Simulation summary

ordered In<sub>0.8</sub>Ga<sub>0.2</sub>P<sub>0.2</sub>As<sub>0.8</sub> in Imm2, -1.6% uniaxial strain along [010] by GGA-PBEsol -> strain energy E<sub>s</sub> 1.695 meV atom⁻¹, axial stress under uniaxial loading (tensile positive) -1.295 GPa
ordered Sn<sub>0.5</sub>Ge<sub>0.5</sub>S<sub>0.5</sub>Te<sub>0.5</sub> in Pm, -0.5% biaxial strain in the (100) plane by GGA-PBEsol -> strain energy E<sub>s</sub> 0.302 meV atom⁻¹, average of the two in-plane principal stresses (tension taken as positive) -0.363 GPa
CdI2-type S<sub>2</sub>Si, +1.2% shear strain between [11-20] and [0001] by DFT-LDA -> strain energy E<sub>s</sub> 0.106 meV atom⁻¹, shear stress σ<sub>s</sub> 0.138 GPa
Al<sub>4</sub>CO<sub>4</sub> in Cmc2<sub>1</sub>, +2% biaxial strain in the (001) plane, other dimensions held by PET-OMat-S (machine-learned potential) -> strain energy E<sub>s</sub> 9.282 meV atom⁻¹, average of the two in-plane principal stresses (tension taken as positive) 5.628 GPa
AgCaSi<sub>2</sub>Zn in I-4m2, +3% biaxial strain in the (001) plane by OFR2 (remark: doubtful) -> strain energy E<sub>s</sub> 13.54 meV atom⁻¹
ScGaAlN3 in P3m1, +3.6% shear strain between [0001] and [11-20] by GGA-PBEsol -> strain energy E<sub>s</sub> 4.620 meV atom⁻¹, shear stress σ<sub>s</sub> 4.237 GPa
chalcopyrite ZnGeP2 in I-42d, +2.4% biaxial strain in the (001) plane by r²SCAN -> strain energy E<sub>s</sub> 9.391 meV atom⁻¹, average of the two in-plane principal stresses (tension taken as positive) 3.089 GPa
ordered PbS<sub>0.8</sub>Te<sub>0.2</sub> in R-3m, -1% biaxial strain in the (11-20) plane by r²SCAN -> strain energy E<sub>s</sub> 1.794 meV atom⁻¹, average of the two in-plane principal stresses (tension taken as positive) -1.037 GPa